DFT results

Within r2SCAN meta-GGA, the V_Ni^0 defect in Nb7Ni6 (space group R-3m, No. 166) (Ni-rich) is found to have an unrelaxed E_form of 2.61 eV and a change in net magnetisation of -2.3 μB. Within r2SCAN+rVV10, ordered K0.5Li0.5NpCl4 (space group P-1, No. 2) is found to have a mean atomic volume of 28.9 A^3/atom.